First-principles data

[r2SCAN+rVV10] C₉H₁₃NO₃ (space group P2₁, No. 4): minimum H–O interatomic distance = 0.98 Å, minimum H–N interatomic distance = 1.05 Å, minimum C–H interatomic distance = 1.08 Å, minimum C–O interatomic distance = 1.34 Å, shortest C–C distance = 1.39 Å
[HSE06] Cs3NaTe4 (space group Immm), +1.6% uniaxial strain along [001]: mean atomic volume = 50 A^3/atom
[MS-B86bl] Y₃ScC₂ (space group R-3m, No. 166): formation energy per atom = -0.4 eV atom⁻¹
[r2SCAN+rVV10] chalcopyrite CuInSe2 (space group I-42d): formation energy per atom = -0.5 eV atom⁻¹; vs lab value: formation enthalpy -200 kJ/mol
[r²SCAN] MnNi2 (space group Cmcm): DOS(E_F) = 0.55 per eV per atom
[r2SCAN+U] NiSb₂F₈ (space group C2/c, No. 15): antiferromagnetic ordering temperature = 1.4 K, magnetic transition temperature (MFA) = 2.2 K, Weiss temperature = -1.9 K, energy width of the spin-wave spectrum = 0.60 meV, maximum magnon velocity = 0.33 km/s, lowest spin-wave speed c_min = 0.17 km/s
[HSE06] tetradymite (Bi₂Te₂S) (space group R-3m, No. 166), Hᵢ defect: trap level E_t − E_v (+/0) = 0.78 eV, trap depth E_c − E_t (+/0) = 0.00 eV
[SevenNet-0 (machine-learned potential)] Al₄ZnGa (space group P4/mmm, No. 123) (remark: without LO-TO splitting): highest optical phonon frequency at Γ = 222 1/cm
[r²SCAN] NiCu₂Al₄ (space group I4/mmm, No. 139): nickel 3d density of states at the Fermi energy per eV per nickel atom = 0.27, copper 3d density of states at the Fermi energy per eV per copper atom = 0.052, aluminum 3p density of states at the Fermi energy per eV per aluminum atom = 0.20
[r2SCAN+rVV10] Eu₂O(OH)₂ (space group P-3m1, No. 164): minimum O–H interatomic distance = 0.96 Å, minimum Eu–O interatomic distance = 2.47 Å
[PBEsol] Na₂HgSnSeS₃ (space group P1, No. 1): longitudinal wave velocity of the polycrystalline aggregate = 3.013 km/s, polycrystalline transverse sound velocity = 1.328 km/s, θ_D from the mean sound velocity = 147.9 K
[HSE06] La₃BiSn₄O₁₄ (space group R-3m, No. 166): computed smallest valence-to-conduction band separation at the same k-point = 4.70 eV, computed electronic band gap E_g with SOC included = 4.49 eV, computed direct band gap with SOC = 4.51 eV
[r²SCAN] MgMn₇ (space group Im-3m, No. 229): highest magnetic moment on any atom = 3.94 μ_B, net magnetization = 0.40 T, magnitude of the spin polarization at the Fermi level = 12 %, magnetic energy difference ΔE = E_other − E_FM (lowest-energy other order) = -219.9 meV per magnetic atom
[TM] Zr2Se (space group P63/mmc): density of states N(E) averaged over approximately E_F ± 0.2 eV = 0.531 states/eV per atom
[r2SCAN+rVV10] Ag₁₆Cd₇RhGe₈Te₈Se₂₄ (space group P1, No. 1): D_calc = 5.91 g cm⁻³, formation energy with respect to competing phases = 70 meV atom⁻¹, cohesion energy = 3.12 eV atom⁻¹, DOS at the Fermi level = 0.00 per eV per atom
[r²SCAN] TaNbAuC (space group R3m): computed electronic band gap E_g with SOC included = 0.00 eV
[r²SCAN] Tl2CaF4 (space group I4/mmm): m*_DOS (electrons) = 1.5 m_0, electron effective density of states (Nc) at room temperature = 4.7e+19 cm^-3, E_CB2 − E_CB1 = 0.48 eV, hole mass = 2.6 m_0, effective hole mass for density of states calculations = 7.1 m_0, valence band effective density of states N_v at room temperature = 4.7e+20 cm^-3
[r²SCAN] LaB₆ in contact with In₂AsP(001): energy per unit interface area = 0.46 J m-2
[mBEEF] CaRhSb2 (space group R3m) (remark: doubtful: it includes the strain energy of another functional's geometry): formation energy per atom = -0.8 eV atom⁻¹
[rVV10] HfTi₂Te₆ (space group P-31m, No. 162), (0001) biaxial strain, ε = -1%: lowest ω_opt(Γ) (< 0 if imaginary) = 66.54 1/cm
[r²SCAN] V₃Mo₂B₆ (space group Cmmm, No. 65): formation energy per atom = -0.7 eV atom⁻¹
[r²SCAN] Y₄CuSe₃ (space group Cmmm, No. 65): B = 73.2 GPa
[r2SCAN+U] TiPO₄ (titanium(III) orthophosphate) (space group Pnma, No. 62): Ti-site V_zz = 2.00 ×10²¹ V/m², quadrupole asymmetry parameter for titanium = 0.62, abs(C_Q) for Ti = 11.9 MHz, maximum titanium nuclear quadrupole resonance (NQR) frequency = 2.45 MHz, P-site V_zz = -1.51 ×10²¹ V/m², quadrupole asymmetry parameter for phosphorus = 0.96
[r²SCAN] Y₂RhIr₃P₄ (space group P-4m2, No. 115): Y-site V_zz = 0.48 ×10²¹ V/m², quadrupole asymmetry parameter for yttrium = 0.41, Rh-site V_zz = -7.47 ×10²¹ V/m², quadrupole asymmetry parameter for rhodium = 0.00